Simulation summary

1. Rb3HgMn2Br9 [#164]: r²SCAN+U+rVV10 electron effective mass m* 0.25 m0